PBEsol run on CuF5Zn in C2/m finished: unit cell volume = 166.5 Å³, number of atoms in the cell = 14